Calculated properties

Within DFT-PBE, Zr3HfSe8 (No. 1) is found to have a unit cell volume (12 atoms) of 288.3 Å³ and a volume per atom of 24.03 Å³.
Within vdW-DF-cx, AcTlOF2 (No. 129) is found to have a unit cell volume of 194.6 Å³ and a number of formula units Z of 2.
TiRuAl3 (P3m1) was studied in r²SCAN+rVV10, where its unit cell volume (5 atoms) equals 83.83 Å³.
Within PET-OMat-S (machine-learned potential), SrGa2Si2 (P-3m1) is found to have a unit cell volume (5 atoms) of 115.7 Å³ and a volume per atom of 23.14 Å³.
TiSm8Cs8Ge7Se32 (No. 1) was studied in HSEsol, where its unit cell volume (56 atoms) equals 1734 Å³.
Within DFT-PBEsol, InNaS2 (No. 164) is found to have a unit cell volume (4 atoms) of 83.54 Å³.
Within DFT (r2SCAN), BGa4P4Sb (No. 160) is found to have a unit cell volume (hexagonal axes, Z = 3) of 602.6 Å³.
Within MS-PBEl, NbTa2Ge2 (No. 127) is found to have a unit cell volume (Z = 2) of 164.5 Å³.